Q: What does r2SCAN+rVV10 give for FeTa2S6 [Cm]?
A: The bulk modulus is 52 GPa.

Task: estimate the DFT-r2SCAN result for Sr₂VN₃ [#63].
Answer: bulk modulus 95 GPa

Task: estimate the DFT-r2SCAN result for Ca₄BiPO [#107].
Answer: bulk modulus 53 GPa

Q: What does r2SCAN+rVV10 give for Ta₂PtS₇ [#12]?
A: The bulk modulus is 38 GPa.

Q: What does DFT-r2SCAN give for Ba₂Lu₂O₅ [#55]?
A: The bulk modulus is 95 GPa.

Task: estimate the r2SCAN+rVV10 result for CsNaIn₂Te₄ [#124].
Answer: bulk modulus 21 GPa

Task: estimate the DFT-r2SCAN result for BaAgSF [#129].
Answer: bulk modulus 58 GPa

Task: estimate the r2SCAN+rVV10 result for PaNBr [#166].
Answer: bulk modulus 50 GPa

Task: estimate the DFT-r2SCAN result for CsGd(CO3)2 [P-1].
Answer: bulk modulus 50 GPa

Task: estimate the r2SCAN+rVV10 result for Ga₈SbAs₇ [#216].
Answer: bulk modulus 72 GPa

Task: estimate the r2SCAN+U result for GaCrF6 [R-3].
Answer: bulk modulus 43 GPa

Task: estimate the r2SCAN+rVV10 result for Ga₂SeS [#62].
Answer: bulk modulus 33 GPa

Q: What does DFT-r2SCAN give for MnTa₄S₈ [#194]?
A: The bulk modulus is 71 GPa.

Q: What does DFT-r2SCAN give for Cu₂Ga₂Se₃S [#5]?
A: The bulk modulus is 73 GPa.

Task: estimate the DFT-r2SCAN result for Cu2MgSnS4 [I-42m].
Answer: bulk modulus 71 GPa

Q: What does DFT-r2SCAN give for ZnInAlS₄ [#82]?
A: The bulk modulus is 45 GPa.